Task: estimate the vdW-DF2 result for praseodymium scandate in Pnma.
Answer: unit cell volume 279.4 Å³ and number of atoms in the cell 20

Task: estimate the r²SCAN+rVV10 result for KCrTe2 in R-3m.
Answer: unit cell volume (hexagonal axes, 12 atoms) 348.5 Å³

Task: estimate the r2SCAN meta-GGA result for Au4Zn in I4/m.
Answer: unit cell volume 168.6 Å³ and number of atoms in the cell 10

Q: What does GGA-PBEsol give for SrGaBS4 in P4/nbm?
A: The unit cell volume is 308.1 Å³ and the number of formula units Z is 2.

Task: estimate the PET-OMAD-S (machine-learned potential) result for MoPt in Pmma.
Answer: unit cell volume (Z = 2) 59.43 Å³

Q: What does GGA-PBEsol give for palmierite-type Ba3Nb2O8 in R-3m?
A: The unit cell volume (hexagonal axes, Z = 3) is 670.8 Å³.

Task: estimate the r2SCAN meta-GGA result for CaTa3NbO11 in P6322.
Answer: unit cell volume (32 atoms) 412.5 Å³

Q: What does SevenNet-l3i5 (machine-learned potential) give for Sn2OFBr in Cmme?
A: The unit cell volume is 427.4 Å³ and the number of atoms in the cell is 20.

Q: What does r²SCAN+rVV10 give for yttrium orthoaluminate in Pmc21?
A: The unit cell volume (10 atoms) is 107.9 Å³ and the volume per atom is 10.79 Å³.

Q: What does r2SCAN meta-GGA give for Sr2LuVO6 in Cmc21?
A: The unit cell volume is 613.6 Å³ and the number of atoms in the cell is 40.

Task: estimate the GGA-PBEsol result for Sn5Se5S in C2/m.
Answer: unit cell volume (22 atoms) 575.8 Å³

Task: estimate the optB88-vdW result for Ag2Pt3Zn in P4/mmm.
Answer: unit cell volume 96.76 Å³ and number of formula units Z 1

Task: estimate the r²SCAN+D4 result for PrO(NO3) in Pcca.
Answer: unit cell volume (24 atoms) 302.2 Å³

Q: What does r2SCAN meta-GGA give for MoRuCo4 in F-43m (remark: doubtful)?
A: The unit cell volume (Z = 4) is 288.0 Å³.

Q: What does GGA-PBE give for Ge3Hf3N8 in Pm?
A: The unit cell volume is 206.0 Å³ and the number of formula units Z is 1.

Q: What does PET-OMat-S (machine-learned potential) give for NbMnIrAl in F-43m?
A: The unit cell volume (Z = 4) is 230.1 Å³.

Task: estimate the GGA-PBEsol result for V2TaMoSi4 in Pmm2.
Answer: unit cell volume 111.7 Å³ and number of formula units Z 1

Task: estimate the PET-OMAD-S (machine-learned potential) result for CdHg2Mg2Te5 in R3m.
Answer: unit cell volume (hexagonal axes) 1021 Å³ and number of formula units Z 3

Q: What does GGA-PBEsol give for Ba3SnO4 in Pmm2?
A: The unit cell volume is 153.3 Å³, the number of atoms in the cell is 8 and the volume per atom is 19.16 Å³.

Q: What does HSE06 hybrid DFT give for Cs2CaCl4 in I4/mmm?
A: The unit cell volume is 510.1 Å³ and the number of atoms in the cell is 14.

Q: What does r2SCAN meta-GGA give for KCoS2 in C2/c?
A: The unit cell volume is 382.6 Å³ and the number of formula units Z is 4.

Task: estimate the r²SCAN+U result for TiTaO4 in P-421m.
Answer: unit cell volume 136.9 Å³ and number of formula units Z 2

Task: estimate the r²SCAN+D4 result for C14H20AgF12N2O2 in P2/c.
Answer: unit cell volume (Z = 2) 986.1 Å³ and volume per atom 9.668 Å³

Q: What does r2SCAN meta-GGA give for Fe3N3H2 in P-1?
A: The unit cell volume (Z = 2) is 167.8 Å³ and the volume per atom is 10.49 Å³.

Q: What does r²SCAN+rVV10 give for Sn2P2Se6 in Pc?
A: The unit cell volume (Z = 2) is 523.8 Å³.

Q: What does LAK give for yttrium niobate in P-4m2?
A: The unit cell volume (Z = 1) is 70.79 Å³ and the volume per atom is 11.80 Å³.

Q: What does r2SCAN meta-GGA give for Zr2Nb3Si4 in P21/c?
A: The unit cell volume is 300.2 Å³ and the number of formula units Z is 2.

Q: What does r²SCAN+rVV10 give for La3P2S in P-3m1?
A: The unit cell volume is 161.3 Å³, the number of formula units Z is 1 and the volume per atom is 26.88 Å³.

Q: What does r²SCAN+rVV10 give for PdSiI4 in I-4?
A: The unit cell volume is 423.4 Å³ and the number of atoms in the cell is 12.

Q: What does PET-MAD-S 1.6 (machine-learned potential) give for niobium arsenide in P63/mmc?
A: The unit cell volume (4 atoms) is 70.11 Å³.

Task: estimate the GGA-PBEsol result for Si2GeS6 in Fdd2.
Answer: unit cell volume (Z = 8) 1855 Å³

Task: estimate the r2SCAN meta-GGA result for LiCdSeH in R-3m.
Answer: unit cell volume (hexagonal axes, Z = 6) 456.0 Å³